Simulation summary

According to r2SCAN+rVV10, PI$_{3}$ (phosphorus triiodide) [R3] has a unit cell volume (hexagonal axes, 24 atoms) of 949.2 Å³.

At the SCAN level, ZrSeS [Imma] shows a unit-cell volume (Z = 8) of 601.2 Å³.

According to SevenNet-0 (machine-learned potential), germanium-IV has a unit-cell volume (16 atoms) of 349.9 Å³.

At the r2SCAN+U level, CoGaGeO$_{5}$ [Cc] shows a volume of the conventional unit cell (32 atoms) of 298.9 Å³.